| Formula | Symmetry | Theory | Result |
|---|---|---|---|
| B2 YCu | - | PBEsol | unit cell volume (Z = 1) 40.31 Å³ |
| rutile-type chromium dioxide | - | PBEsol | conventional cell volume (6 atoms) 56.04 Å³ |
| silicon-III | - | GFN1-xTB (tight binding) | unit cell volume 322.5 Å³; number of atoms in the cell 16; volume per atom 20.16 Å³ |
| WPt5 | Amm2 | PET-OMat-S (machine-learned potential) | cell volume V (12 atoms) 187.5 Å³ |
| InGa2SbAs2 | P3m1 | LDA | cell volume (Z = 1) 154.9 Å³; volume per atom 25.82 Å³ |
| C40 TiSi2 | P6222 | TM | volume of the unit cell 124.1 Å³; number of atoms in the cell 9 |
| Na2CdPbO4 | I-42m | BEEF-vdW | unit cell volume 280.5 Å³; number of atoms in the cell 16 |
| Pd4CuAgSn2 | P4/nmm | r2SCAN | cell volume (16 atoms) 257.7 Å³ |